DFT results

C12H12O2 [P21/c] by r2SCAN+rVV10 -> average C Bader charge 0.14 e, average H Bader charge 0.06 e, average O Bader charge -1.16 e
GaAl3Sb4 [P-43m], (210) surface, ending in half a plane of GaAl over 2 Sb, from the bulk band edges by HSE06 hybrid DFT -> E_vac − E_CBM 3.87 eV